Task: estimate the r2SCAN meta-GGA result for ordered Ba0.2Sr0.2Ca0.6 in Cmcm, No. 63.
Answer: energy of formation 0.02 eV per atom

Q: What does DFT-LDA give for LiTaIrGa in F-43m, No. 216?
A: The energy of formation is -0.60 eV per atom.

Q: What does r2SCAN+rVV10 give for K3VS4 in Pnma, No. 62?
A: The energy of formation is -1.39 eV per atom.

Q: What does BLYP give for half-Heusler TiPtSn in F-43m?
A: The energy of formation is -0.81 eV per atom.

Task: estimate the r2SCAN meta-GGA result for Pu2Ti2O7 in C2/m, No. 12.
Answer: energy of formation -3.39 eV per atom

Q: What does r2SCAN meta-GGA give for Hf2Ti2N3 in C2/m, No. 12?
A: The energy of formation is -1.75 eV per atom.

Q: What does r2SCAN meta-GGA give for Sr2MnPt3Sb4 in P-4m2, No. 115?
A: The energy of formation is -0.81 eV per atom.

Q: What does r2SCAN meta-GGA give for La3Pt2Zn9 in Immm?
A: The energy of formation is -0.55 eV per atom.